Calculated properties

YZnGa [Immm] by r2SCAN meta-GGA → unit cell volume (Z = 4) 241.0 Å³
orthorhombic Al2NbS8Ta [Immm] by HSE06 hybrid DFT → unit cell volume 478.9 Å³, number of formula units Z 2
monoclinic As2Ga2InP [Cm] by DFT (PBEsol) → cell volume V (12 atoms) 281.6 Å³
triclinic BaI4 [P-1] by HSE06 hybrid DFT → cell volume V (10 atoms) 495.8 Å³
rhombohedral Hg3MgSe2Te2 [R3m] by r2SCAN meta-GGA → cell volume V (hexagonal axes) 761.7 Å³, number of formula units Z 3, volume per atom 31.74 Å³
trigonal As3B2Ga4Sb3 [P3m1] by r2SCAN+SOC → volume of the unit cell (12 atoms) 272.2 Å³
trigonal Al2AsP [P3m1] by GFN1-xTB (tight binding) → cell volume V 257.6 Å³, number of formula units Z 3, volume per atom 21.46 Å³
Ca2NiIrO6 [P21/c] by r2SCAN+U → conventional cell volume 227.0 Å³, number of atoms in the cell 20
Zn3Mo2N4 [R-3m] by r2SCAN meta-GGA → cell volume (hexagonal axes, 27 atoms) 279.7 Å³
SnReS3Se [C2/m] by BEEF-vdW → unit cell volume (Z = 4) 559.2 Å³, volume per atom 23.30 Å³
monoclinic O8TiZn4Zr [C2/m] by r2SCAN meta-GGA → cell volume 316.7 Å³, number of atoms in the cell 28
trigonal AlSi2Y [P-3m1] by DFT (PBEsol) → unit cell volume 153.4 Å³, number of atoms in the cell 8